Computed values

[HSE] Al2AmBr8 in #13: calculated smallest direct band-gap energy E_g,dir = 2.63 eV, calculated electronic band gap E_g with SOC included = 1.98 eV
[HSE] YAu2O4 in #15: calculated smallest direct band-gap energy E_g,dir = 1.97 eV, calculated electronic band gap E_g with SOC included = 1.84 eV